Simulation summary

## Y-Rh-Cu-Zn compound Y<sub>4</sub>RhCu<sub>2</sub>Zn (R-3m)
DFT-r2SCAN results
g(E<sub>F</sub>): 0.61 per eV per atom

## scandium aluminum germanide (ScAlGe<sub>2</sub>) (P4/mmm)
DFT-r2SCAN results
g(E<sub>F</sub>): 0.45 per eV per atom

## La<sub>3</sub>NSe<sub>2</sub> (C2/c)
r2SCAN+rVV10 results
g(E<sub>F</sub>): 0.42 per eV per atom

## Mg-Ag compound MgAg<sub>3</sub> (I4/mmm)
DFT-r2SCAN results
g(E<sub>F</sub>): 0.27 per eV per atom